{"formula": "hexagonal LaY₂Mg₆", "sg": "P6/mmm", "xc": "r2SCAN meta-GGA", "principal EFG component Vzz at the La site [×10²¹ V/m²]": 20.4, "(Vxx − Vyy)/Vzz at the La site": 0.00, "La NQCC (absolute value) [MHz]": 101, "highest NQR transition frequency for La [MHz]": 21.7, "principal EFG component Vzz at the Y site [×10²¹ V/m²]": -1.79, "(Vxx − Vyy)/Vzz at the Y site": 0.00}
{"formula": "orthorhombic HfAgZn₁₄", "sg": "Amm2", "xc": "r2SCAN meta-GGA", "principal EFG component Vzz at the Hf site [×10²¹ V/m²]": 4.90, "(Vxx − Vyy)/Vzz at the Hf site": 0.06, "Hf NQCC (absolute value) [MHz]": 400, "highest NQR transition frequency for Hf [MHz]": 85.6, "principal EFG component Vzz at the Ag site [×10²¹ V/m²]": -6.74, "(Vxx − Vyy)/Vzz at the Ag site": 0.01}